When Bi₆ZrO₈(PO₄)₂ in C2, No. 5 is calculated with r²SCAN, the elastic stiffness constant C46 is 2.0 GPa. When Li₂MgSiSe₃S in P1, No. 1 (on the lattice of Li2MgGeSe3S) is calculated with B3LYP, the computed lowest direct bandgap is 4.244 eV. We ran r²SCAN+rVV10 on ordered Sr₀.₅Ca₀.₅PbBr₄ in P2/m, No. 10 and found that its ΔE_hull is 43 meV atom⁻¹, its atomization energy per atom is 3.52 eV per atom, its mass density is 4.63 g/cm3 and its E_form (SOC) is -1.615 eV per atom. When the Sc-Hf-Zn compound ScHf₅Zn₆ in Immm, No. 71 is calculated with r²SCAN, the minimum Sc–Zn interatomic distance is 2.82 Å and the minimum Hf–Zn interatomic distance is 2.84 Å. We ran HSE on MgBePbGeP₄ in I4̄, No. 82 and found that its directionally averaged hole effective mass (harmonic mean) is 0.252 m0 and its enthalpy of mixing ΔH_mix from the I4̄ end members MgBePb₂P₄ and MgBeGe₂P₄ is -12.92 meV atom⁻¹. When Cu₂CdSiSe₂S₂ in C2, No. 5 is calculated with r²SCAN, the elastic stiffness constant C11 is 108 GPa, the elastic stiffness constant C12 is 62.4 GPa, the elastic stiffness constant C13 is 47.3 GPa, the elastic stiffness constant C22 is 101 GPa, the elastic stiffness constant C23 is 64.7 GPa and the elastic stiffness constant C33 is 111 GPa. When the (011) surface of Y16Al15CrO48 in P-1 is calculated with r²SCAN, the γ_surf is 1.72 J m⁻². We ran r²SCAN on the Ti-Nb-Ni compound TiNbNi₁₄ in P4/mmm, No. 123 and found that its ΔE_hull is 40 meV atom⁻¹, its atomization energy per atom is 4.91 eV per atom and its mass density is 8.96 g/cm3. When Sr₂RhF₇ (strontium rhodium fluoride) in P2₁/c, No. 14 (at 300 K) is calculated with r²SCAN, the lattice thermal conductivity is 1.2 W/mK, the κ_lat without phonon-isotope scattering is 1.2 W/mK, the κ_L at 100 nm grain size is 1.1 W/mK, the phonon thermal diffusivity is 0.48 mm²/s, the isochoric heat capacity per unit volume is 2.56 MJ/(m³ K) and the anharmonic linewidth/frequency (heat-capacity-weighted, %) is 4.5. When PbS(110)/Cu₂O(110) is calculated with r²SCAN+rVV10 with HSE06 band edges, the CBO (PbS − Cu₂O) is -1.33 eV. We ran r²SCAN+rVV10 on BaY₂Se₄ (barium yttrium selenide) in Cmcm, No. 63 and found that its m*_DOS (electrons) is 0.55 m0, its N_C (300 K) is 1e+19 per cm³, its energy separation to the next conduction band is 0.18 eV, its effective mass of a hole (m*_h) is 1.1 m0, its density-of-states mass m_d* for holes is 1.7 m0 and its N_V (300 K) is 5.6e+19 per cm³. We ran r²SCAN+rVV10 on Co₂AlSi₂(0001) on top of Cu(111) and found that its work of separation W_sep is 3.05 J m⁻², its minimum atom–atom distance between film and substrate is 2.23 Å and its contact potential difference Φ(Co₂AlSi₂) − Φ(Cu) is 0.139 eV. When Mg2GaCrN4 in Pmn21 is calculated with r²SCAN, the magnetic ordering (Curie) temperature is 51 K, the magnetic transition temperature (MFA) is 66 K, the Curie–Weiss θ is 66 K, the energy span of the magnon dispersion is 64 meV, the magnon stiffness constant D is 143 meV Å² and the exchange stiffness constant is 0.61 pJ/m. When K2BaCaCl6 in P21/c is calculated with r²SCAN+rVV10 shifted to the HSE06 gap, the zero-frequency electronic refractive index is 1.62, the high-frequency dielectric constant is 2.62, the refractive index n (λ = 589 nm) is 1.64, the birefringence in the long-wavelength limit is 0.007, the 589 nm birefringence is 0.007 and the Abbe number is 46. We ran r²SCAN on LaRhGa₂Si (lanthanum rhodium gallium silicide) in Imm2, No. 44 and found that its V_zz(Si) is -2.95 ×10²¹ V/m² and its Si quadrupolar asymmetry parameter η_Q is 0.26. When the Sc-Zr compound ScZr₅ in Cm, No. 8 (at 2 GPa) is calculated with r²SCAN-L, the DOS within ~0.2 eV of E_F is 0.768 states/eV per atom. When NaYbP2S6 in P-1 is calculated with r²SCAN, the reflectance at 450 nm is 18 %, the reflectance at 550 nm is 16 %, the reflectance at 633 nm is 15 % and the reflectance at 650 nm is 15 %. We ran CAM-B3LYP on BiSeI in Pnma, No. 62 (on the r2SCAN+rVV10 structure) and found that its computed energy gap is 4.56 eV. Experiment gives it an optical gap of 1.28 eV (optical absorption). When SrSiTeO₆ in P312, No. 149 is calculated with G0W0@r²SCAN (with r²SCAN's spin-orbit coupling added), the computed minimum direct band gap (G0W0+SOC) is 6.88 eV and the computed E_g,dir − E_g (G0W0+SOC) is 0.20 eV. We ran r²SCAN+U on BaErMn₂O₅ (barium erbium manganese oxide) in P4/nmm, No. 129 and found that its Ba-5d N(E_F) per eV per Ba atom is 0.001, its Er-5d N(E_F) per eV per Er atom is 0.005, its Mn-3d N(E_F) per eV per Mn atom is 0.17 and its O-2p N(E_F) per eV per O atom is 0.046. When MgLiCuGeSTe₃ in P1, No. 1 is calculated with LMBJ, the m_e* is 0.50 m0. When La₄O₃N in Pm3̄m, No. 221 is calculated with r²SCAN, the V_zz(O) is 0.50 ×10²¹ V/m², the O quadrupolar asymmetry parameter η_Q is 0.00, the abs(C_Q) for O is 0.312 MHz, the maximum oxygen nuclear quadrupole resonance (NQR) frequency is 0.094 MHz and the V_zz(N) is 0.00 ×10²¹ V/m². We ran r²SCAN on Ba₂As₂O₇ in P1̄, No. 2 and found that its number of electrons in occupied 2p states per O atom is 5.1 and its oxygen 2p band centre (filled states only, valence band top at zero) is -1.84 eV. When Ru₂Si (ruthenium silicide) in I4/mmm, No. 139 is calculated with r²SCAN, the mean Bader charge on ruthenium atoms is -0.47 e and the mean Bader charge on silicon atoms is 0.93 e. When Ba₂MgFe₂B₂P₄O₁₈ in P1, No. 1 is calculated with PBEsol+DMFT at 600 K, the magnetic-ion PDOS normalized to the total DOS at the poorer DMFT gap edge (0 when the gap is absent or determined by a wide band) is 84 %. When the La-Cu-Zn-Al compound La₂CuZn₃Al₄ in P4̄m2, No. 115 is calculated with r²SCAN, the worst-axis resistivity scaling figure of merit ρ_0 × λ is 22.1 ×10⁻¹⁶ Ω m². When Y2ZrIr2 in Immm is calculated with r²SCAN, the mean Bader charge on yttrium atoms is 1.65 e, the mean Bader charge on zirconium atoms is 0.98 e and the mean Bader charge on iridium atoms is -2.13 e. We ran r²SCAN on the Ti-Fe-Pt compound Ti₂FePt₉ in P4/mmm, No. 123 and found that its elastic stiffness constant C11 is 364 GPa, its elastic stiffness constant C12 is 200 GPa, its elastic stiffness constant C13 is 200 GPa, its elastic stiffness constant C33 is 361 GPa, its elastic stiffness constant C44 is 135 GPa and its elastic stiffness constant C66 is 136 GPa. When Na₇O₂I₂Cl in I4/mmm, No. 139 is calculated with r²SCAN, the abs(C_Q) for I is 14.7 MHz, the maximum iodine nuclear quadrupole resonance (NQR) frequency is 4.41 MHz, the V_zz(Cl) is -0.40 ×10²¹ V/m², the Cl quadrupolar asymmetry parameter η_Q is 0.00, the abs(C_Q) for Cl is 0.792 MHz and the maximum chlorine nuclear quadrupole resonance (NQR) frequency is 0.396 MHz. When the Ba-Pt-Ga compound BaPt₂Ga₅ in Immm, No. 71 is calculated with r²SCAN, the N(E_F) with SOC is 0.27 per eV per atom. When TiW₂C₂ (titanium tungsten carbide) in Immm, No. 71 is calculated with RPA@r²SCAN, the ΔH_f is -0.32 eV per atom. When TlCdAlF6 in Imma is calculated with r²SCAN shifted to the HSE06 gap, the zero-frequency electronic refractive index is 1.59, the high-frequency dielectric constant is 2.53, the refractive index n (λ = 589 nm) is 1.61, the birefringence in the long-wavelength limit is 0.008, the 589 nm birefringence is 0.009 and the Abbe number is 47.